First-principles data

According to r²SCAN, CrNi6Cu (space group P4/mmm, No. 123) has an EFG tensor eigenvalue Vzz for Cr of 0.30 ×10²¹ V/m², an asymmetry parameter of the electric field gradient at Cr of 0.00, a Cr quadrupolar coupling magnitude of 1.08 MHz, a position of the highest-frequency peak in the chromium NQR spectrum of 0.542 MHz, an EFG tensor eigenvalue Vzz for Cu of 0.97 ×10²¹ V/m² and an asymmetry parameter of the electric field gradient at Cu of 0.00.
At the r2SCAN+rVV10 level, CsBaPSe4 (space group P21/m, No. 11) shows an EFG tensor eigenvalue Vzz for Cs of -6.52 ×10²¹ V/m², an asymmetry parameter of the electric field gradient at Cs of 0.46, a Cs quadrupolar coupling magnitude of 0.540 MHz, a position of the highest-frequency peak in the cesium NQR spectrum of 0.113 MHz, an EFG tensor eigenvalue Vzz for Ba of -6.33 ×10²¹ V/m² and an asymmetry parameter of the electric field gradient at Ba of 0.37.
According to r2SCAN+rVV10, Fr2Li2P2S6 (space group C2/m, No. 12) has an EFG tensor eigenvalue Vzz for Fr of 16.7 ×10²¹ V/m², an asymmetry parameter of the electric field gradient at Fr of 0.22, an EFG tensor eigenvalue Vzz for Li of 0.181 ×10²¹ V/m², an asymmetry parameter of the electric field gradient at Li of 0.89, a Li quadrupolar coupling magnitude of 0.175 MHz and a position of the highest-frequency peak in the lithium NQR spectrum of 0.098 MHz.
At the r2SCAN+rVV10 level, Cs2HfSe3 (space group Cmcm) shows an EFG tensor eigenvalue Vzz for Cs of -5.37 ×10²¹ V/m², an asymmetry parameter of the electric field gradient at Cs of 0.98, a Cs quadrupolar coupling magnitude of 0.445 MHz, a position of the highest-frequency peak in the cesium NQR spectrum of 0.085 MHz, an EFG tensor eigenvalue Vzz for Hf of 8.41 ×10²¹ V/m² and an asymmetry parameter of the electric field gradient at Hf of 0.83.
At the r²SCAN level, LaY2AlO (space group P4/mmm, No. 123) shows an EFG tensor eigenvalue Vzz for La of -4.76 ×10²¹ V/m², an asymmetry parameter of the electric field gradient at La of 0.00, a La quadrupolar coupling magnitude of 23.7 MHz, a position of the highest-frequency peak in the lanthanum NQR spectrum of 5.08 MHz, an EFG tensor eigenvalue Vzz for Y of -6.31 ×10²¹ V/m² and an asymmetry parameter of the electric field gradient at Y of 0.12.
According to r²SCAN, Ce6Mg23Ge (space group Fm-3m, No. 225) has an EFG tensor eigenvalue Vzz for Ge of 0.01 ×10²¹ V/m².
According to r²SCAN, Zr3Rh4Si4 (space group Immm, No. 71) has an EFG tensor eigenvalue Vzz for Rh of -4.53 ×10²¹ V/m² and an asymmetry parameter of the electric field gradient at Rh of 0.61.
At the r²SCAN level, LaYCo2Si2 (space group P4mm, No. 99) shows an EFG tensor eigenvalue Vzz for La of -4.01 ×10²¹ V/m², an asymmetry parameter of the electric field gradient at La of 0.13, a La quadrupolar coupling magnitude of 20.0 MHz, a position of the highest-frequency peak in the lanthanum NQR spectrum of 4.28 MHz, an EFG tensor eigenvalue Vzz for Y of 5.06 ×10²¹ V/m² and an asymmetry parameter of the electric field gradient at Y of 0.18.
According to r2SCAN+rVV10, NaCuScTe3 (space group P21/m, No. 11) has an EFG tensor eigenvalue Vzz for Na of 0.43 ×10²¹ V/m², an asymmetry parameter of the electric field gradient at Na of 0.01, a Na quadrupolar coupling magnitude of 1.08 MHz, a position of the highest-frequency peak in the sodium NQR spectrum of 0.540 MHz, an EFG tensor eigenvalue Vzz for Cu of -2.52 ×10²¹ V/m² and an asymmetry parameter of the electric field gradient at Cu of 0.74.
According to r2SCAN+rVV10, EuGe3I8 (space group P3m1, No. 156) has an EFG tensor eigenvalue Vzz for Eu of -4.05 ×10²¹ V/m², an asymmetry parameter of the electric field gradient at Eu of 0.00, a Eu quadrupolar coupling magnitude of 88.4 MHz and a position of the highest-frequency peak in the europium NQR spectrum of 26.5 MHz.
According to r²SCAN, ZrFe4P12 (space group Im-3) has an EFG tensor eigenvalue Vzz for Zr of 0.00 ×10²¹ V/m², an EFG tensor eigenvalue Vzz for Fe of 4.10 ×10²¹ V/m², an asymmetry parameter of the electric field gradient at Fe of 0.00, an EFG tensor eigenvalue Vzz for P of -6.07 ×10²¹ V/m² and an asymmetry parameter of the electric field gradient at P of 0.62.
According to r²SCAN, Sc2Sn (space group P63/mmc) has an EFG tensor eigenvalue Vzz for Sn of 2.65 ×10²¹ V/m² and an asymmetry parameter of the electric field gradient at Sn of 0.00.
At the r²SCAN level, Ni7GaP2 (space group I4/mmm, No. 139) shows an EFG tensor eigenvalue Vzz for Ga of -1.36 ×10²¹ V/m², an asymmetry parameter of the electric field gradient at Ga of 0.00, a Ga quadrupolar coupling magnitude of 5.61 MHz, a position of the highest-frequency peak in the gallium NQR spectrum of 2.80 MHz, an EFG tensor eigenvalue Vzz for P of 0.67 ×10²¹ V/m² and an asymmetry parameter of the electric field gradient at P of 0.00.
According to r²SCAN, NbVMoRu (space group P4mm, No. 99) has an EFG tensor eigenvalue Vzz for Nb of 1.12 ×10²¹ V/m², an asymmetry parameter of the electric field gradient at Nb of 0.00, a Nb quadrupolar coupling magnitude of 8.63 MHz, a position of the highest-frequency peak in the niobium NQR spectrum of 1.44 MHz, an EFG tensor eigenvalue Vzz for V of -0.77 ×10²¹ V/m² and an asymmetry parameter of the electric field gradient at V of 0.00.
According to r²SCAN, CaMn2AsN (space group Cmcm, No. 63) has an EFG tensor eigenvalue Vzz for N of -1.62 ×10²¹ V/m², an asymmetry parameter of the electric field gradient at N of 0.54, a N quadrupolar coupling magnitude of 0.800 MHz and a position of the highest-frequency peak in the nitrogen NQR spectrum of 0.708 MHz.
According to r2SCAN+rVV10, BaTaSbS6 (space group P312, No. 149) has an EFG tensor eigenvalue Vzz for Ba of -3.01 ×10²¹ V/m², an asymmetry parameter of the electric field gradient at Ba of 0.00, a Ba quadrupolar coupling magnitude of 17.2 MHz, a position of the highest-frequency peak in the barium NQR spectrum of 8.59 MHz, an EFG tensor eigenvalue Vzz for Ta of -4.89 ×10²¹ V/m² and an asymmetry parameter of the electric field gradient at Ta of 0.00.
At the r²SCAN level, Ti4GaGeN2 (space group P-6m2, No. 187) shows an EFG tensor eigenvalue Vzz for Ga of -14.8 ×10²¹ V/m², an asymmetry parameter of the electric field gradient at Ga of 0.00, a Ga quadrupolar coupling magnitude of 61.0 MHz, a position of the highest-frequency peak in the gallium NQR spectrum of 30.5 MHz, an EFG tensor eigenvalue Vzz for Ge of -19.6 ×10²¹ V/m² and an asymmetry parameter of the electric field gradient at Ge of 0.00.
According to r2SCAN+U, kröhnkite-type Na2Mn(SO4)2·2H2O has an EFG tensor eigenvalue Vzz for Na of -1.14 ×10²¹ V/m², an asymmetry parameter of the electric field gradient at Na of 0.31, a Na quadrupolar coupling magnitude of 2.86 MHz, a position of the highest-frequency peak in the sodium NQR spectrum of 1.45 MHz, an EFG tensor eigenvalue Vzz for Mn of -3.25 ×10²¹ V/m² and an asymmetry parameter of the electric field gradient at Mn of 0.81.
At the r²SCAN level, Ti8MoSb2 (space group Immm, No. 71) shows an EFG tensor eigenvalue Vzz for Mo of -16.1 ×10²¹ V/m², an asymmetry parameter of the electric field gradient at Mo of 0.07, a Mo quadrupolar coupling magnitude of 8.56 MHz, a position of the highest-frequency peak in the molybdenum NQR spectrum of 2.56 MHz, an EFG tensor eigenvalue Vzz for Sb of 4.19 ×10²¹ V/m² and an asymmetry parameter of the electric field gradient at Sb of 0.70.
At the r2SCAN+rVV10 level, Rb3Ca2I2Cl5 (space group I4/mmm, No. 139) shows an EFG tensor eigenvalue Vzz for Ca of 0.51 ×10²¹ V/m², an asymmetry parameter of the electric field gradient at Ca of 0.00, a Ca quadrupolar coupling magnitude of 0.499 MHz, a position of the highest-frequency peak in the calcium NQR spectrum of 0.107 MHz, an EFG tensor eigenvalue Vzz for I of 5.25 ×10²¹ V/m² and an asymmetry parameter of the electric field gradient at I of 0.00.
According to r²SCAN, BaMgGa (space group P-62m, No. 189) has an EFG tensor eigenvalue Vzz for Ba of -4.80 ×10²¹ V/m², an asymmetry parameter of the electric field gradient at Ba of 0.26, a Ba quadrupolar coupling magnitude of 27.4 MHz, a position of the highest-frequency peak in the barium NQR spectrum of 13.8 MHz, an EFG tensor eigenvalue Vzz for Mg of 0.10 ×10²¹ V/m² and an asymmetry parameter of the electric field gradient at Mg of 0.03.
According to r²SCAN, ZrAgAu (space group P21/m, No. 11) has an EFG tensor eigenvalue Vzz for Zr of 2.81 ×10²¹ V/m², an asymmetry parameter of the electric field gradient at Zr of 0.47, a Zr quadrupolar coupling magnitude of 12.0 MHz and a position of the highest-frequency peak in the zirconium NQR spectrum of 3.46 MHz.
At the r²SCAN level, monazite-type strontium selenate shows an EFG tensor eigenvalue Vzz for Sr of 4.51 ×10²¹ V/m², an asymmetry parameter of the electric field gradient at Sr of 0.35, a Sr quadrupolar coupling magnitude of 33.3 MHz, a position of the highest-frequency peak in the strontium NQR spectrum of 5.49 MHz, an EFG tensor eigenvalue Vzz for Se of -0.98 ×10²¹ V/m² and an asymmetry parameter of the electric field gradient at Se of 0.44.
At the r2SCAN+rVV10 level, C15H8FNO2 (space group P-1, No. 2) shows an EFG tensor eigenvalue Vzz for N of -5.40 ×10²¹ V/m², an asymmetry parameter of the electric field gradient at N of 0.67, a N quadrupolar coupling magnitude of 2.67 MHz, a position of the highest-frequency peak in the nitrogen NQR spectrum of 2.45 MHz, an EFG tensor eigenvalue Vzz for F of 27.6 ×10²¹ V/m² and an asymmetry parameter of the electric field gradient at F of 0.15.
At the r²SCAN level, barium tin tetrafluoride (space group Amm2, No. 38) shows an EFG tensor eigenvalue Vzz for Ba of 2.66 ×10²¹ V/m², an asymmetry parameter of the electric field gradient at Ba of 0.88, a Ba quadrupolar coupling magnitude of 15.2 MHz, a position of the highest-frequency peak in the barium NQR spectrum of 8.51 MHz, an EFG tensor eigenvalue Vzz for Sn of -9.38 ×10²¹ V/m² and an asymmetry parameter of the electric field gradient at Sn of 0.12.
At the r²SCAN level, ScMgZn (space group P-62m, No. 189) shows an EFG tensor eigenvalue Vzz for Sc of 1.66 ×10²¹ V/m², an asymmetry parameter of the electric field gradient at Sc of 0.39, a Sc quadrupolar coupling magnitude of 8.83 MHz, a position of the highest-frequency peak in the scandium NQR spectrum of 1.86 MHz, an EFG tensor eigenvalue Vzz for Mg of 0.61 ×10²¹ V/m² and an asymmetry parameter of the electric field gradient at Mg of 0.55.
According to r2SCAN+rVV10, gallium(II) selenide (space group C2/m, No. 12) has an EFG tensor eigenvalue Vzz for Ga of -9.00 ×10²¹ V/m², an asymmetry parameter of the electric field gradient at Ga of 0.24, a Ga quadrupolar coupling magnitude of 37.2 MHz, a position of the highest-frequency peak in the gallium NQR spectrum of 18.8 MHz, an EFG tensor eigenvalue Vzz for Se of -7.85 ×10²¹ V/m² and an asymmetry parameter of the electric field gradient at Se of 0.19.
According to r²SCAN, BaIn11Sn (space group C2/m, No. 12) has an EFG tensor eigenvalue Vzz for Ba of -3.58 ×10²¹ V/m², an asymmetry parameter of the electric field gradient at Ba of 0.97, a Ba quadrupolar coupling magnitude of 20.4 MHz, a position of the highest-frequency peak in the barium NQR spectrum of 11.7 MHz, an EFG tensor eigenvalue Vzz for Sn of -11.6 ×10²¹ V/m² and an asymmetry parameter of the electric field gradient at Sn of 0.54.
According to r²SCAN, sillenite Bi12GeO20 has an EFG tensor eigenvalue Vzz for Bi of -62.9 ×10²¹ V/m², an asymmetry parameter of the electric field gradient at Bi of 0.18, a Bi quadrupolar coupling magnitude of 641 MHz, a position of the highest-frequency peak in the bismuth NQR spectrum of 107 MHz and an EFG tensor eigenvalue Vzz for Ge of 0.00 ×10²¹ V/m².
According to r²SCAN, Sc2Fe5SiB2 (space group Pbam, No. 55) has an EFG tensor eigenvalue Vzz for B of -0.13 ×10²¹ V/m², an asymmetry parameter of the electric field gradient at B of 0.94, a B quadrupolar coupling magnitude of 0.126 MHz and a position of the highest-frequency peak in the boron NQR spectrum of 0.072 MHz.
At the r²SCAN level, La2Mg5 (space group Ibam, No. 72) shows an EFG tensor eigenvalue Vzz for La of -4.62 ×10²¹ V/m², an asymmetry parameter of the electric field gradient at La of 0.50, a La quadrupolar coupling magnitude of 23.0 MHz and a position of the highest-frequency peak in the lanthanum NQR spectrum of 4.81 MHz.
According to r²SCAN, EuPtSb (space group Pnma, No. 62) has an EFG tensor eigenvalue Vzz for Sb of 8.92 ×10²¹ V/m² and an asymmetry parameter of the electric field gradient at Sb of 0.53.